| Formula | Symmetry | System | Functional | Result |
|---|---|---|---|---|
| Ni9InSb2 | P-3m1 | - | r2SCAN | N(E) within ~0.4 eV of E_F 0.658 states/eV per atom; highest Γ-point phonon frequency of the simulation cell 265.1 cm^-1; enthalpy of mixing ΔH_mix from the Pm-3m end members Ni3In and Ni3Sb -27.49 meV atom⁻¹ |
| SrCa2Ga2 | I4/mmm | - | r2SCAN+SOC | N(E) within ~0.4 eV of E_F 0.758 states/eV per atom |
| L12 MnNi3 | Pm-3m | Mo(Mn) defect, 1 of 8 replaced | r2SCAN+rVV10 | N(E) within ~0.4 eV of E_F 0.632 states/eV per atom; spin polarization near the Fermi level -16.59 %; M_tot per cell 39.57 μ_B; maximum spin magnetic moment on a single atom 3.680 μ_B |
| Zr2Ir3In2 | R-3m | Pt substituting for Ir (11-fold site), 16.7% Pt | PBEsol | N(E) within ~0.4 eV of E_F 0.392 states/eV per atom |